[DFT-PBEsol] ThCr2Si2-type ErFe2Ge2: volume of the conventional unit cell = 154.5 Å³, number of formula units Z = 2, volume per atom = 15.45 Å³
[DFT (r2SCAN)] O10Pa4Ra (I4/mmm): cell volume V = 432.6 Å³, number of atoms in the cell = 30